Task: estimate the r2SCAN+rVV10 result for Ag2SO4(001) covered by TmTl(111).
Answer: shortest interfacial contact distance 2.08 Å and interface dipole -2.59 eV

Q: What does r2SCAN meta-GGA give for the neutral point defect V_O in tetragonal BaTiO3 (Wyckoff position 1b (0.5, 0.5, 0.04), in the O-rich limit)?
A: The formation energy E_f is 5.17 eV.